According to DFT-r2SCAN, Fe$_{2}$Mg in P6$_{3}$/mmc has a mean net atomic charge of Mg from Bader analysis of 1.55 e and a mean net atomic charge of Fe from Bader analysis of -0.78 e.

At the DFT-r2SCAN level, SnCo$_{10}$B$_{3}$ in Fm$\bar{3}$m shows a mean net atomic charge of Co from Bader analysis of 0.09 e, a mean net atomic charge of Sn from Bader analysis of 0.62 e and a mean net atomic charge of B from Bader analysis of -0.49 e.

According to DFT-r2SCAN, Zn$_{4}$Ni$_{5}$Fe in P4/mmm has a mean net atomic charge of Fe from Bader analysis of 0.43 e, a mean net atomic charge of Ni from Bader analysis of -0.26 e and a mean net atomic charge of Zn from Bader analysis of 0.22 e.

At the r2SCAN+rVV10 level, C$_{8}$H$_{9}$BrOS in P$\bar{1}$ shows a mean net atomic charge of C from Bader analysis of 0.08 e, a mean net atomic charge of H from Bader analysis of 0.07 e, a mean net atomic charge of O from Bader analysis of -1.05 e, a mean net atomic charge of S from Bader analysis of -0.05 e and a mean net atomic charge of Br from Bader analysis of -0.18 e.

According to DFT-r2SCAN, HfZrMnRh in F-43m has a mean net atomic charge of Hf from Bader analysis of 1.39 e, a mean net atomic charge of Zr from Bader analysis of 1.45 e, a mean net atomic charge of Mn from Bader analysis of -0.88 e and a mean net atomic charge of Rh from Bader analysis of -1.96 e.

According to r2SCAN+U+rVV10, MnAg$_{4}$Cl$_{6}$F in F$\bar{4}$3m has a mean net atomic charge of Ag from Bader analysis of 0.68 e, a mean net atomic charge of Mn from Bader analysis of 1.53 e, a mean net atomic charge of Cl from Bader analysis of -0.58 e and a mean net atomic charge of F from Bader analysis of -0.76 e.

According to r2SCAN+U, K$_{2}$MnF$_{4}$ (dipotassium manganese tetrafluoride) in I4/mmm has a mean net atomic charge of K from Bader analysis of 0.89 e, a mean net atomic charge of Mn from Bader analysis of 1.63 e and a mean net atomic charge of F from Bader analysis of -0.85 e.

At the DFT-r2SCAN level, Sn$_{2}$NiTi$_{6}$ in P$\bar{6}$2m shows a mean net atomic charge of Ti from Bader analysis of 0.98 e, a mean net atomic charge of Ni from Bader analysis of -2.37 e and a mean net atomic charge of Sn from Bader analysis of -1.75 e.